Calculated properties

## SnC₂Si₂ [Cm]
DFT-r2SCAN results
cell volume (20 atoms): 287.9 Å³

## Mo2NiSi2 [P4/mbm]
PET-OMat-S (machine-learned potential) results
cell volume (Z = 2): 134.5 Å³

## Cs₂BaI₄ [C2/m]
DFT-HSE06 results
cell volume: 768.4 Å³
number of formula units Z: 2

## InGa₅P₆ [Cm]
DFT-PBE results
cell volume (24 atoms): 522.2 Å³
volume per atom: 21.76 Å³

## Ba4ZnTiTa2O12 [P4/mmm]
DFT-r2SCAN results
cell volume: 268.8 Å³
number of atoms in the cell: 20

## ordered Mg₀.₂₅Cd₀.₇₅S₀.₅Te₀.₅ [Cm]
PET-OMat-S (machine-learned potential) results
cell volume: 480.5 Å³
number of atoms in the cell: 16

## Y₂Rh₆Al₃B [P6̄m2]
DFT-HSE06 results
cell volume (Z = 1): 188.9 Å³

## As₂SSe₂ [C2/m]
r2SCAN+D4 results
cell volume: 222.1 Å³
number of formula units Z: 2

## ZrTa₂C₃ [P3̄m1]
DFT-r2SCAN results
cell volume (Z = 1): 70.08 Å³

## W₂CrB₂ [P4/mbm]
DFT-r2SCAN results
cell volume: 105.5 Å³
number of atoms in the cell: 10

## Zr₄N₃O [Cmmm]
r2SCAN+SOC results
cell volume (Z = 2): 193.7 Å³

## Cs4CrTe4 [I-42m]
DFT-r2SCAN results
cell volume (Z = 2): 888.4 Å³
volume per atom: 49.35 Å³